Crystal, Space group, System, Theory, Remark, Result
rhombohedral thallium tantalum fluoride TlTaF6, No. 148, -, r²SCAN, -, atomic volume 16 A^3/atom
Cr2Be3B, P63/mmc, -, r²SCAN, -, heat of formation -0.2 eV atom⁻¹
tetragonal Zr3GeO8, No. 121, -, r²SCAN, -, "highest piezoelectric coupling k² for thickness-longitudinal vibration 6.1 %; maximum longitudinal piezoelectric coefficient d33 31.8 pC/N; largest e33 over all crystal orientations 1.96 C m⁻²; max. clamped-film piezoelectric constant e31,f 3.99 C m⁻²; highest longitudinal piezoelectric g constant 104.6 mV m/N; highest thin-film figure of merit for energy harvesting (e31,f²/ε) 56.8 GPa"
trigonal yttrium scandium gallium nitride YScGaN3, No. 156, -, LDA, -, hole effective mass mh* harmonically averaged over directions 0.623 m_0
Mo2S3Te, P3m1, "neutral Mo vacancy (next to 3 S and 3 Te), 24-atom cell", r²SCAN+D3(BJ), "doubtful: the moment doesn't fit the electron count, so bands are partly filled on this k-mesh", theoretical HOMO-LUMO energy gap ΔEHL 0.000 eV
monoclinic Ca(OH)Cl·H2O, No. 8, -, r²SCAN+D3, -, crystallographic density Dx 2.10 g/cm^3; energy above the convex hull of competing phases 23 meV atom⁻¹
trigonal aluminum niobium oxide Al2Nb7O11, No. 164, -, r²SCAN, -, heat of formation -2.5 eV atom⁻¹
LiCu2, I4/mmm, -, r²SCAN, -, resistivity ρ at 300 K 4 uOhm cm